intermetallic La4Rh2Ir [Fdd2, no. 43]
functional: r2SCAN meta-GGA
states at the Fermi level: 0.62 per eV per atom

lanthanum zirconium iridium germanide (La2ZrIr4Ge3) [P-4m2, no. 115]
functional: r2SCAN meta-GGA
states at the Fermi level: 0.40 per eV per atom

scandium carbide (Sc8C5) [C2/m, no. 12]
functional: r2SCAN meta-GGA
states at the Fermi level: 0.35 per eV per atom

CuAs2Se [P3m1]
functional: r2SCAN+rVV10
states at the Fermi level: 0.38 per eV per atom

intermetallic Ca5MgCu4 [C2/m, no. 12]
functional: r2SCAN meta-GGA
states at the Fermi level: 0.61 per eV per atom

samarium osmium oxide (Sm3Os2O10) [P-1, no. 2]
functional: r2SCAN meta-GGA
states at the Fermi level: 0.21 per eV per atom

La2PtCu5 [Cmcm]
functional: r2SCAN meta-GGA
states at the Fermi level: 0.50 per eV per atom

barium copper tin phosphide (BaCuSnP) [P4/nmm, no. 129]
functional: r2SCAN+rVV10
states at the Fermi level: 0.59 per eV per atom